Q: What does DFT (PBE) give for F<sub>6</sub>Na<sub>2</sub>V (P-31m)?
A: The ΔH<sub>f</sub> is -2.86 eV atom⁻¹.

Q: What does PBE+D3 give for Cd<sub>3</sub>Cl<sub>4</sub>S (P-3m1)?
A: The ΔH<sub>f</sub> is -1.05 eV atom⁻¹.

Q: What does DFT-LDA give for InN<sub>4</sub>ScY<sub>2</sub> (R-3m)?
A: The ΔH<sub>f</sub> is -1.61 eV atom⁻¹.

Task: estimate the HSEsol result for Br<sub>3</sub>I<sub>5</sub>Zr<sub>4</sub> (Cm).
Answer: ΔH<sub>f</sub> -1.24 eV atom⁻¹

Task: estimate the DFT (PBE) result for As<sub>2</sub>LaPd<sub>2</sub> (I4/mmm) (remark: doubtful: it includes the strain energy of another functional's geometry).
Answer: ΔH<sub>f</sub> -0.89 eV atom⁻¹

Task: estimate the DFT (PBEsol) result for LaPdH4 (Cmcm).
Answer: ΔH<sub>f</sub> -0.58 eV atom⁻¹

Q: What does optB86b-vdW give for TeI3Br (Immm)?
A: The ΔH<sub>f</sub> is -0.09 eV atom⁻¹.

Q: What does r2SCAN+rVV10 give for AgKPo (Pnma)?
A: The ΔH<sub>f</sub> is -0.59 eV atom⁻¹.

Q: What does r2SCAN meta-GGA give for CoFe<sub>4</sub>Si<sub>5</sub> (R-3m)?
A: The ΔH<sub>f</sub> is -0.27 eV atom⁻¹.

Q: What does r2SCAN meta-GGA give for Mn7Al10Bi2 (P4/nmm)?
A: The ΔH<sub>f</sub> is -0.23 eV atom⁻¹.

Q: What does r2SCAN meta-GGA give for LiMn<sub>2</sub>NSe (P4/mmm)?
A: The ΔH<sub>f</sub> is -0.79 eV atom⁻¹.

Q: What does r2SCAN meta-GGA give for CPtSc<sub>3</sub> (P4/mmm)?
A: The ΔH<sub>f</sub> is -0.88 eV atom⁻¹.

Task: estimate the r2SCAN+rVV10 result for BiInTe3 (R3m).
Answer: ΔH<sub>f</sub> -0.31 eV atom⁻¹

Task: estimate the r2SCAN meta-GGA result for Be<sub>4</sub>N<sub>2</sub>S (Fd-3m).
Answer: ΔH<sub>f</sub> -1.15 eV atom⁻¹

Q: What does RPBE give for Ag<sub>2</sub>Pt<sub>3</sub>Ru<sub>5</sub> (Cmmm) (remark: doubtful: it includes the strain energy of another functional's geometry)?
A: The ΔH<sub>f</sub> is 0.37 eV atom⁻¹.

Q: What does MACE-MPA-0 (machine-learned potential) give for Al<sub>12</sub>AsBiP<sub>6</sub>Sb<sub>4</sub> (Cm)?
A: The ΔH<sub>f</sub> is -0.33 eV atom⁻¹.